DFT results

- Mn2TeSe2 (space group Immm): r²SCAN N(EF) 0.39 per eV per atom